Ti8Bi2Te [C2/m, no. 12]
functional: r²SCAN
elastic constant (C11): 182 GPa
elastic constant (C12): 63.0 GPa
elastic constant (C13): 51.1 GPa
elastic constant (C22): 192 GPa
elastic constant (C23): 75.8 GPa
elastic constant (C33): 164 GPa